First-principles data

With r²SCAN, we obtain for cubic Gd2AgHg [Fm-3m, #225] an interband ε2 (3 eV) of 7.9 and an interband ε2 (5 eV) of 5.1.
With r²SCAN, we obtain for Mg3IrPt2 [Cmmm] an interband ε2 (3 eV) of 9.0 and an interband ε2 (5 eV) of 5.5.
With r²SCAN, we obtain for CaCePt2As2 [P-3m1] an interband ε2 (3 eV) of 8.5 and an interband ε2 (5 eV) of 7.6.
Calculations on orthorhombic Ni5AlAs2 [Immm, #71] with r²SCAN yield an interband ε2 (3 eV) of 9.7 and an interband ε2 (5 eV) of 9.4.
With r²SCAN, we obtain for cubic ScAuZnGa [F-43m, #216] an interband ε2 (0.5 eV) of 17, an interband ε2 (0.75 eV) of 13, an interband ε2 (1 eV) of 27, an interband ε2 (1.25 eV) of 50, an interband ε2 (1.5 eV) of 37 and an interband ε2 (2 eV) of 18.
Calculations on tetragonal tungsten dioxide [P42/mnm, #136] with r2SCAN+U yield an interband ε2 (3 eV) of 1.0 and an interband ε2 (5 eV) of 2.0.
With r²SCAN, we obtain for orthorhombic LuB2C [Pbam, #55] an interband ε2 (3 eV) of 5.5 and an interband ε2 (5 eV) of 7.4.
With r²SCAN, we obtain for hexagonal CaPd6Ga4 [P-6m2, #187] an interband ε2 (3 eV) of 11 and an interband ε2 (5 eV) of 5.7.
With r²SCAN, we obtain for LaYNiRh [Amm2] an interband ε2 (0.5 eV) of 37, an interband ε2 (0.75 eV) of 31, an interband ε2 (1 eV) of 35, an interband ε2 (1.25 eV) of 27, an interband ε2 (1.5 eV) of 28 and an interband ε2 (2 eV) of 23.
With r²SCAN, we obtain for SrGa2H2 [P-3m1] an interband ε2 (3 eV) of 16 and an interband ε2 (5 eV) of 6.8.
Calculations on Y2Ni3 [Fdd2] with r²SCAN yield an interband ε2 (0.5 eV) of 82, an interband ε2 (0.75 eV) of 54, an interband ε2 (1 eV) of 41, an interband ε2 (1.25 eV) of 32, an interband ε2 (1.5 eV) of 27 and an interband ε2 (2 eV) of 21.
With r²SCAN, we obtain for orthorhombic Pd5AuGa6 [Cmmm, #65] an interband ε2 (3 eV) of 9.2 and an interband ε2 (5 eV) of 8.0.
With r²SCAN, we obtain for CaSc2Se3 [Immm] an interband ε2 (3 eV) of 1.4 and an interband ε2 (5 eV) of 7.4.
Calculations on cubic CaAg3O4 [Pm-3n, #223] with r²SCAN yield an interband ε2 (0.5 eV) of 53, an interband ε2 (0.75 eV) of 9.0, an interband ε2 (1 eV) of 11, an interband ε2 (1.25 eV) of 6.9, an interband ε2 (1.5 eV) of 1.5 and an interband ε2 (2 eV) of 1.1.
With r²SCAN, we obtain for hexagonal CaPt3AuB [P6/mmm, #191] an interband ε2 (0.5 eV) of 22, an interband ε2 (0.75 eV) of 29, an interband ε2 (1 eV) of 33, an interband ε2 (1.25 eV) of 38, an interband ε2 (1.5 eV) of 30 and an interband ε2 (2 eV) of 19.
Calculations on hexagonal Ca3IrGa3Ge2 [P-62m, #189] with r²SCAN yield an interband ε2 (3 eV) of 12 and an interband ε2 (5 eV) of 9.0.
Calculations on orthorhombic Pd5Au6Sn [Immm, #71] with r²SCAN yield an interband ε2 (3 eV) of 9.5 and an interband ε2 (5 eV) of 5.7.
With r²SCAN, we obtain for orthorhombic LaPtCu2Ga2 [Cmmm, #65] an interband ε2 (0.5 eV) of 76, an interband ε2 (0.75 eV) of 44, an interband ε2 (1 eV) of 24, an interband ε2 (1.25 eV) of 17, an interband ε2 (1.5 eV) of 16 and an interband ε2 (2 eV) of 14.
Calculations on monoclinic BaGa2As [Cm, #8] with r2SCAN+rVV10 yield an interband ε2 (0.5 eV) of 11, an interband ε2 (0.75 eV) of 7.7, an interband ε2 (1 eV) of 12, an interband ε2 (1.25 eV) of 15, an interband ε2 (1.5 eV) of 18 and an interband ε2 (2 eV) of 18.
With r²SCAN, we obtain for LaIn2Ge2 [P-3m1] an interband ε2 (3 eV) of 18 and an interband ε2 (5 eV) of 7.0.
With r²SCAN, we obtain for rhombohedral Sr2Mg3In [R-3m, #166] an interband ε2 (3 eV) of 6.6 and an interband ε2 (5 eV) of 2.6.
With r²SCAN, we obtain for Sc8CP3S4 [R-3m] an interband ε2 (3 eV) of 8.0 and an interband ε2 (5 eV) of 8.2.
With r²SCAN, we obtain for V12WSi3 [Pmmm] an interband ε2 (0.5 eV) of 134, an interband ε2 (0.75 eV) of 85, an interband ε2 (1 eV) of 66, an interband ε2 (1.25 eV) of 50, an interband ε2 (1.5 eV) of 39 and an interband ε2 (2 eV) of 29.
With r²SCAN, we obtain for tetragonal LaPd5Au2 [I4/mmm, #139] an interband ε2 (0.5 eV) of 6.2, an interband ε2 (0.75 eV) of 25, an interband ε2 (1 eV) of 40, an interband ε2 (1.25 eV) of 49, an interband ε2 (1.5 eV) of 30 and an interband ε2 (2 eV) of 23.
Calculations on orthorhombic LaAg7Ga5 [Imm2, #44] with r²SCAN yield an interband ε2 (3 eV) of 9.8 and an interband ε2 (5 eV) of 5.1.
Calculations on Y3CBiN [P-3m1] with r²SCAN yield an interband ε2 (3 eV) of 7.3 and an interband ε2 (5 eV) of 7.1.
With r²SCAN, we obtain for hexagonal Zr4InGeN2 [P-6m2, #187] an interband ε2 (3 eV) of 14 and an interband ε2 (5 eV) of 7.4.
With r²SCAN, we obtain for Ba2Ca2Ni3C5 [C2/m] an interband ε2 (0.5 eV) of 13, an interband ε2 (0.75 eV) of 15, an interband ε2 (1 eV) of 18, an interband ε2 (1.25 eV) of 12, an interband ε2 (1.5 eV) of 10 and an interband ε2 (2 eV) of 8.8.
With r²SCAN, we obtain for cubic La6Pt13Al4 [Im-3m, #229] an interband ε2 (3 eV) of 13 and an interband ε2 (5 eV) of 8.9.
With r²SCAN, we obtain for hexagonal Ti7Bi2 [P-62m, #189] an interband ε2 (3 eV) of 17 and an interband ε2 (5 eV) of 9.8.
Calculations on hexagonal Sc3RuAl3Ge2 [P-62m, #189] with r²SCAN yield an interband ε2 (3 eV) of 21 and an interband ε2 (5 eV) of 11.
Calculations on Sc4Pt2Ga5 [P2/m] with r²SCAN yield an interband ε2 (3 eV) of 13 and an interband ε2 (5 eV) of 9.5.